DFT results

With SCAN+rVV10, we obtain for ScTiSnN [P-3m1] a unit cell volume (Z = 2) of 123.7 Å³.
With PBE, we obtain for ferberite (iron(II) tungstate) a unit cell volume (Z = 2) of 134.8 Å³.
With PBE, we obtain for Al₄PAs₃ [Pmm2] a unit cell volume of 182.7 Å³ and a number of formula units Z of 1.
With PET-OMat-S+D3(BJ) (machine-learned potential), we obtain for hafnium oxysulfide [P2₁3] a unit cell volume (12 atoms) of 180.2 Å³.
With r2SCAN, we obtain for ZnGaAsS [R3m] a unit cell volume (hexagonal axes) of 255.2 Å³, a number of formula units Z of 3 and a volume per atom of 21.27 Å³.
Calculations on NaAlSe₂ [I-42d] with HSE06 yield a unit cell volume (16 atoms) of 422.5 Å³.
Calculations on PdNi₄Ag [F-43m] with SevenNet-l3i5 (machine-learned potential) yield a unit cell volume of 310.1 Å³ and a number of atoms in the cell of 24.
With r2SCAN, we obtain for WReB₆ [R3m] a unit cell volume (hexagonal axes) of 217.7 Å³ and a number of formula units Z of 3.
Calculations on CaZn₅O₆ [P31m] with PBEsol yield a unit cell volume (Z = 1) of 150.1 Å³.
Calculations on RhZn₃As₃ [R-3] with r2SCAN+rVV10 yield a unit cell volume (hexagonal axes) of 694.3 Å³, a number of atoms in the cell of 42 and a volume per atom of 16.53 Å³.
With PBEsol, we obtain for In₃GaSb₄ [P-43m] a unit cell volume of 262.4 Å³ and a number of formula units Z of 1.
Calculations on tungstic oxide [P-42₁m] with PBEsol yield a unit cell volume of 223.3 Å³, a number of formula units Z of 4 and a volume per atom of 13.95 Å³.
With HSE06+D3, we obtain for B₂S₂O₉ [C2] a unit cell volume (Z = 2) of 278.7 Å³ and a volume per atom of 10.72 Å³.
Calculations on Ni₇Cu₃ [C2/m] with EAM (force field) yield a unit cell volume of 223.3 Å³ and a number of formula units Z of 2.
Calculations on CoSc₂SnO₆ [P-6m2] with rigid-ion Morse (force field) yield a unit cell volume (Z = 1) of 124.1 Å³ and a volume per atom of 12.41 Å³.
With r2SCAN, we obtain for CaMn₃O₆ [R3] a unit cell volume (hexagonal axes) of 320.1 Å³ and a number of atoms in the cell of 30.
With r2SCAN+rVV10, we obtain for YTe2 [Immm] a unit cell volume of 364.7 Å³ and a number of atoms in the cell of 12.
With PBEsol, we obtain for Fe₅Ga₂Sn [I4/mmm] a unit cell volume of 199.2 Å³ and a number of formula units Z of 2.
With MACE-MPA-0 (machine-learned potential), we obtain for Sr₃BeN₂O [P4/mmm] a unit cell volume of 121.2 Å³ and a number of atoms in the cell of 7.
Calculations on CaSbBr [Fmmm] with PBE yield a unit cell volume of 719.5 Å³, a number of formula units Z of 8 and a volume per atom of 29.98 Å³.
Calculations on rock-salt TiN [Fm-3m] with MS2 yield a unit cell volume (Z = 4) of 75.36 Å³.
With HSE06, we obtain for Ba₃Pd₃Zn₃GaSi₂ [Cm] a unit cell volume (Z = 2) of 581.5 Å³.
Calculations on Nd₁₀OSe₁₄ [I4₁/acd] with r2SCAN yield a unit cell volume (200 atoms) of 5144 Å³.
With MEAM (force field), we obtain for TiAl3-type VPt₃ a unit cell volume of 115.9 Å³ and a number of atoms in the cell of 8.
With r2SCAN, we obtain for BaV₂OF₆ [Cc] a unit cell volume (40 atoms) of 527.2 Å³.
Calculations on NaNbO3 [Amm2] with PBEsol yield a unit cell volume (Z = 2) of 123.6 Å³.
Calculations on dicalcium manganate [Cmce] with r2SCAN+U yield a unit cell volume (Z = 4) of 322.6 Å³.
Calculations on AcRhH6 [R-3m] with r2SCAN yield a unit cell volume (hexagonal axes, 24 atoms) of 242.7 Å³ and a volume per atom of 10.11 Å³.
Calculations on Hf₂CuAl₉ [P4/mmm] with r2SCAN yield a unit cell volume (12 atoms) of 193.0 Å³ and a volume per atom of 16.08 Å³.
Calculations on trinickel boride [Cmcm] with SevenNet-l3i5 (machine-learned potential) yield a unit cell volume (Z = 4) of 149.4 Å³.
Calculations on InAsO₃ [R3m] with r2SCAN yield a unit cell volume (hexagonal axes, 15 atoms) of 233.7 Å³.
Calculations on zinc-blende GaAs [F-43m] with GFN1-xTB (tight binding) yield a unit cell volume (8 atoms) of 192.6 Å³ and a volume per atom of 24.08 Å³.